YSc₅In₃ (P6₃/mcm, No. 193) was studied in r²SCAN, where its In 5p orbital occupancy per atom equals 2.8 and its indium 5p band centre (filled states only, Fermi level at zero) equals -1.81 eV.
TlSi₃As₃ (Pbam, No. 55) was studied in r2SCAN+rVV10, where its As 4p orbital occupancy per atom equals 3.5 and its As 4p-band center vs. VBM (occupied states) equals -3.60 eV.
Within r2SCAN+rVV10, C₁₅H₁₅Cl₅Cu₅N₃S₃ (Cm, No. 8) is found to have a C 2p orbital occupancy per atom of 2.6, a C 2p-band center vs. VBM (occupied states) of -6.18 eV, a S 3p orbital occupancy per atom of 4.4, a S 3p-band center vs. VBM (occupied states) of -4.30 eV, a Cl 3p orbital occupancy per atom of 5.7 and a Cl 3p-band center vs. VBM (occupied states) of -3.04 eV.
Within r²SCAN, Au₆Ge₂Bi (C2/m, No. 12) is found to have an Au 5d orbital occupancy per atom of 9.7, a gold 5d band centre (filled states only, Fermi level at zero) of -4.62 eV, a Ge 4s orbital occupancy per atom of 1.7, a germanium 4s band centre (filled states only, Fermi level at zero) of -8.35 eV, a Ge 4p orbital occupancy per atom of 2.7 and a germanium 4p band centre (filled states only, Fermi level at zero) of -3.94 eV.
CsKSnO3 (C2/c) was studied in r²SCAN, where its Sn 5p orbital occupancy per atom equals 1.0, its Sn 5p-band center vs. VBM (occupied states) equals -2.95 eV, its O 2p orbital occupancy per atom equals 5.1 and its O 2p-band center vs. VBM (occupied states) equals -1.51 eV.
Ba₈As₂P₃ (Cmmm, No. 65) was studied in r2SCAN+rVV10, where its P 3p orbital occupancy per atom equals 4.9 and its phosphorus 3p band centre (filled states only, Fermi level at zero) equals -2.02 eV.
Ca₂Rh₃CuAs₄ (P-4m2, No. 115) was studied in r²SCAN, where its As 4p orbital occupancy per atom equals 3.8 and its arsenic 4p band centre (filled states only, Fermi level at zero) equals -4.05 eV.
Sc₃ZrO (Cm, No. 8) was studied in r²SCAN, where its Sc 3d orbital occupancy per atom equals 1.8, its scandium 3d band centre (filled states only, Fermi level at zero) equals -1.25 eV, its Zr 4d orbital occupancy per atom equals 3.1, its zirconium 4d band centre (filled states only, Fermi level at zero) equals -0.95 eV, its O 2p orbital occupancy per atom equals 5.0 and its oxygen 2p band centre (filled states only, Fermi level at zero) equals -6.30 eV.
Within r2SCAN+U, Zn₃Ni₄Sb₂O₁₂ (C2/c, No. 15) is found to have a Zn 3d orbital occupancy per atom of 9.9, a Zn 3d-band center vs. VBM (occupied states) of -5.52 eV, a Ni 3d orbital occupancy per atom of 8.2, a Ni 3d-band center vs. VBM (occupied states) of -3.07 eV, a Sb 5s orbital occupancy per atom of 0.7 and a Sb 5s-band center vs. VBM (occupied states) of -9.57 eV.
Within r²SCAN, La₂MnIr₃Sb₄ (P-4m2, No. 115) is found to have an Ir 5d orbital occupancy per atom of 8.2, an iridium 5d band centre (filled states only, Fermi level at zero) of -2.83 eV, a Sb 5s orbital occupancy per atom of 1.5, an antimony 5s band centre (filled states only, Fermi level at zero) of -10.34 eV, a Sb 5p orbital occupancy per atom of 3.4 and an antimony 5p band centre (filled states only, Fermi level at zero) of -4.05 eV.
CsTlThTe₃ (P2₁/m, No. 11) was studied in r2SCAN+rVV10, where its Cs 5p orbital occupancy per atom equals 6.0, its Cs 5p-band center vs. VBM (occupied states) equals -8.91 eV, its Tl 6s orbital occupancy per atom equals 1.8, its Tl 6s-band center vs. VBM (occupied states) equals -4.84 eV, its Tl 6p orbital occupancy per atom equals 1.4 and its Th 6d orbital occupancy per atom equals 2.4.
TaNb₃Ga₂C₂ (P3m1, No. 156) was studied in r²SCAN, where its Ta 5d orbital occupancy per atom equals 3.9, its tantalum 5d band centre (filled states only, Fermi level at zero) equals -3.60 eV, its Nb 4d orbital occupancy per atom equals 4.1, its niobium 4d band centre (filled states only, Fermi level at zero) equals -3.31 eV, its Ga 4s orbital occupancy per atom equals 1.1 and its gallium 4s band centre (filled states only, Fermi level at zero) equals -6.60 eV.
HfTaB₄ (Immm, No. 71) was studied in r²SCAN, where its Hf 5d orbital occupancy per atom equals 3.1, its hafnium 5d band centre (filled states only, Fermi level at zero) equals -5.09 eV, its Ta 5d orbital occupancy per atom equals 3.9, its tantalum 5d band centre (filled states only, Fermi level at zero) equals -4.66 eV, its B 2p orbital occupancy per atom equals 2.5 and its boron 2p band centre (filled states only, Fermi level at zero) equals -6.25 eV.
Within r2SCAN+U, V(BF4)2 (C2/c) is found to have a V 3d orbital occupancy per atom of 3.4, a V 3d-band center vs. VBM (occupied states) of -0.50 eV, a B 2p orbital occupancy per atom of 0.8, a B 2p-band center vs. VBM (occupied states) of -8.63 eV, a F 2p orbital occupancy per atom of 5.5 and a F 2p-band center vs. VBM (occupied states) of -6.39 eV.
NbVCr (Imma) was studied in r²SCAN, where its Nb 4d orbital occupancy per atom equals 4.2, its niobium 4d band centre (filled states only, Fermi level at zero) equals -1.98 eV, its V 3d orbital occupancy per atom equals 3.9, its vanadium 3d band centre (filled states only, Fermi level at zero) equals -1.68 eV, its Cr 3d orbital occupancy per atom equals 5.2 and its chromium 3d band centre (filled states only, Fermi level at zero) equals -1.76 eV.
AcAlOsO6 (P312) was studied in r²SCAN, where its Os 5d orbital occupancy per atom equals 5.0, its Os 5d-band center vs. VBM (occupied states) equals -5.22 eV, its O 2p orbital occupancy per atom equals 4.8 and its O 2p-band center vs. VBM (occupied states) equals -3.71 eV.
Within r2SCAN+rVV10, Na₂PuSe₃ (C2/m, No. 12) is found to have a Pu 6d orbital occupancy per atom of 2.4, a Pu 5f orbital occupancy per atom of 5.1, a Pu 5f-band center vs. VBM (occupied states) of -1.28 eV, a Se 4p orbital occupancy per atom of 4.7 and a Se 4p-band center vs. VBM (occupied states) of -1.63 eV.
cubic Laves phase NpIr₂ was studied in r²SCAN, where its Np 6d orbital occupancy per atom equals 2.5, its neptunium 6d band centre (filled states only, Fermi level at zero) equals -3.38 eV, its Np 5f orbital occupancy per atom equals 4.1, its neptunium 5f band centre (filled states only, Fermi level at zero) equals -1.11 eV, its Ir 5d orbital occupancy per atom equals 7.8 and its iridium 5d band centre (filled states only, Fermi level at zero) equals -3.25 eV.
Nb₂FeNiSn₂ (I-42d, No. 122) was studied in r²SCAN, where its Sn 5s orbital occupancy per atom equals 1.3, its Sn 5s-band center vs. VBM (occupied states) equals -7.94 eV, its Sn 5p orbital occupancy per atom equals 3.0 and its Sn 5p-band center vs. VBM (occupied states) equals -2.84 eV.
Within r²SCAN, Au₃InGaSb (P2₁/m, No. 11) is found to have an Au 5d orbital occupancy per atom of 9.6, a gold 5d band centre (filled states only, Fermi level at zero) of -5.10 eV, an In 5s orbital occupancy per atom of 1.4, an indium 5s band centre (filled states only, Fermi level at zero) of -5.40 eV, an In 5p orbital occupancy per atom of 2.0 and an indium 5p band centre (filled states only, Fermi level at zero) of -3.82 eV.
Within r²SCAN, Sr₂Ir₃ZnSn₄ (P-4m2, No. 115) is found to have an Ir 5d orbital occupancy per atom of 8.4, an iridium 5d band centre (filled states only, Fermi level at zero) of -2.37 eV, a Zn 3d orbital occupancy per atom of 10, a zinc 3d band centre (filled states only, Fermi level at zero) of -7.68 eV, a Sn 5s orbital occupancy per atom of 1.5 and a tin 5s band centre (filled states only, Fermi level at zero) of -7.88 eV.
Within r2SCAN+rVV10, C8H16CuN6O7 (P-1) is found to have a Cu 3d orbital occupancy per atom of 9.3, a Cu 3d-band center vs. VBM (occupied states) of -2.46 eV, a C 2p orbital occupancy per atom of 2.5, a C 2p-band center vs. VBM (occupied states) of -5.61 eV, an O 2p orbital occupancy per atom of 4.8 and an O 2p-band center vs. VBM (occupied states) of -4.45 eV.
C₁₆H₁₄CoN₈ (P2₁/c, No. 14) was studied in r2SCAN+rVV10, where its Co 3d orbital occupancy per atom equals 7.2, its Co 3d-band center vs. VBM (occupied states) equals -2.01 eV, its C 2p orbital occupancy per atom equals 2.6, its C 2p-band center vs. VBM (occupied states) equals -5.63 eV, its N 2p orbital occupancy per atom equals 3.5 and its N 2p-band center vs. VBM (occupied states) equals -4.59 eV.
Within r²SCAN, Y12Ni5Bi (Immm) is found to have a Bi 6p orbital occupancy per atom of 3.9 and a bismuth 6p band centre (filled states only, Fermi level at zero) of -3.03 eV.